Simulation summary

| formula | symmetry | method | G [GPa] | Young's modulus (Y) [GPa] |
|---|---|---|---|---|
| Nb2Zr3Ca5C4O6 | R-3m | r2SCAN meta-GGA | 117 | 287 |